Computed values

[r2SCAN] FeRh4CuIn2 (P4/mmm): ε_2 at 0.5 eV excluding the intraband (Drude) term = 22, ε_2 at 0.75 eV excluding the intraband (Drude) term = 19, ε_2 at 1 eV excluding the intraband (Drude) term = 28, ε_2 at 1.25 eV excluding the intraband (Drude) term = 32, ε_2 at 1.5 eV excluding the intraband (Drude) term = 32, ε_2 at 2 eV excluding the intraband (Drude) term = 26
[r2SCAN shifted to the HSE06 gap] Cs2BaPu3O12 (P-1): index of refraction at 589 nm along a principal axis tilted 26° from a = 2.10, refractive index at 589 nm for light polarized at 41° to b = 2.23, index of refraction at 589 nm for light polarized 50° from the c-axis = 2.28
[r2SCAN] As4 Co4 Cs1 (#65): ΔE_f = -0.27 eV/atom
[r2SCAN] Mg1 O3 Si1 (#194): density ρ = 3.59 g cm⁻³, formation energy with respect to competing phases = 302 meV per atom, cohesive energy = 5.75 eV/atom [experiment: Mg1 O3 Si1 (enstatite, Pbca): density = 3.2 g/cm³ (298 K)]